Crystal, Space group, Method, Result
PdW, Pmma, PBEsol, volume of the conventional unit cell (4 atoms) 59.40 Å³
wurtzite GaP, P63mc, GFN1-xTB (tight binding), conventional cell volume (Z = 2) 90.16 Å³
SnSi2C3, P63mc, r2SCAN, unit cell volume (Z = 2) 146.0 Å³; volume per atom 12.16 Å³
TiPtSF6, C2221, r2SCAN+U+rVV10, unit cell volume (Z = 16) 1947 Å³
CaMnF6, C2/m, PBEsol, cell volume 245.4 Å³; number of atoms in the cell 16
GaInSc4Y2C2, I4/mmm, optB88-vdW, unit-cell volume 400.5 Å³; number of atoms in the cell 20
Fe2SrSiP, I4mm, PBEsol, volume of the unit cell 157.8 Å³; number of formula units Z 2
ZnTe, F-43m, bond-order (force field), cell volume 219.1 Å³; number of atoms in the cell 8